Computed values

crystal, space group, theory, result
ε-FeSi, "P2_13, No. 198", GGA-PBE, cell volume V 88.95 Å³; number of atoms in the cell 8
D019 Ti3Sn, P63/mmc, r²SCAN, cell volume V (Z = 2) 142.8 Å³
SnY5S5, "C2/m, No. 12", r2SCAN+rVV10, cell volume V (Z = 2) 543.8 Å³
Li4W3O8, R3m, GGA-PBEsol, "cell volume V (hexagonal axes, Z = 3) 423.0 Å³; volume per atom 9.400 Å³"
AlH3, R-3c, r²SCAN, "cell volume V (hexagonal axes, 24 atoms) 200.2 Å³; volume per atom 8.340 Å³"
laitakarite (Bi4Se3), "R-3m, No. 166", rev-vdW-DF2, "cell volume V (hexagonal axes, 21 atoms) 644.7 Å³"
CoIrScGe, "F-43m, No. 216", PET-OMat-S (machine-learned potential), cell volume V 233.9 Å³; number of atoms in the cell 16
CuNi4La2Si3, "P-4m2, No. 115", r²SCAN, cell volume V (10 atoms) 160.8 Å³
Ti2WV3C6, "P-3m1, No. 164", r²SCAN, cell volume V (12 atoms) 114.6 Å³
AlB2-type NbB2, "P6/mmm, No. 191", GGA-PBE, cell volume V 27.79 Å³; number of atoms in the cell 3
NiPdPtSi3, "Pm, No. 6", r²SCAN, cell volume V 161.0 Å³; number of formula units Z 2
Rh2MgY2, "Immm, No. 71", r²SCAN, cell volume V 208.1 Å³; number of formula units Z 2
Sr10TiRu4O20, I4/mmm, r²SCAN, cell volume V (Z = 2) 958.3 Å³; volume per atom 13.69 Å³
Mg3W2N6, I4/mmm, r²SCAN, cell volume V (22 atoms) 264.6 Å³
CaBaPCl, "R3m, No. 160", GGA-PBEsol, cell volume V (hexagonal axes) 350.1 Å³; number of formula units Z 3; volume per atom 29.18 Å³
WI2F6, "Fmmm, No. 69", optB86b-vdW, cell volume V 762.8 Å³; number of atoms in the cell 36
Na2ThPbSeS3, Pm, r²SCAN, cell volume V 206.9 Å³; number of formula units Z 1
Al2GaInO6, "R3, No. 146", SevenNet-l3i5+D3(BJ) (machine-learned potential), cell volume V (hexagonal axes) 294.6 Å³; number of formula units Z 3
MoAs, "I4_1md, No. 109", MACE-MPA-0 (machine-learned potential), cell volume V 127.2 Å³; number of atoms in the cell 8
GaGeTe, "C2/m, No. 12", r2SCAN+rVV10, cell volume V 332.0 Å³; number of formula units Z 4
LaInN2, P4/mmm, GGA-PBEsol, cell volume V 62.87 Å³; number of atoms in the cell 4; volume per atom 15.72 Å³
BiAuBa2, "Fm-3m, No. 225", r2SCAN+rVV10, cell volume V (16 atoms) 567.4 Å³; volume per atom 35.46 Å³
NaCl-type CsI, -, r²SCAN, cell volume V (Z = 4) 472.2 Å³
ordered Ga0.25Sc0.5Al0.25N, "Pm, No. 6", PET-OMat-S (machine-learned potential), cell volume V 102.1 Å³; number of atoms in the cell 8